Computed values

Calculations on SnGe14Si (space group R3m) with PET-MAD-S 1.6 (machine-learned potential) yield a unit-cell volume (hexagonal axes) of 1129 Å³ and a number of formula units Z of 3.

Calculations on TiSnAs2S2 (space group Imm2) with MACE-MPA-0 (machine-learned potential) yield a cell volume V of 271.3 Å³ and a number of formula units Z of 2.